Computed values

## chalcopyrite cadmium silicon arsenide [#122]
a fit to the RPA's screening (on r²SCAN's bands) results
inverse range of the screening: 1.20 Å⁻¹

## Pt9Ag3B5 [P-62m]
DFT-r2SCAN results
interband ε2 (3 eV): 13
interband ε2 (5 eV): 8.0